DFT results

Compound; Space group; Functional; Result
Co2Fe3; Fmmm, No. 69; PET-OMat-S (machine-learned potential); "unit cell volume 228.7 Å³; number of formula units Z 4"
VReSTe3; P3m1; PBE+D3(BJ); "volume of the conventional unit cell 126.0 Å³; number of formula units Z 1; volume per atom 21.01 Å³"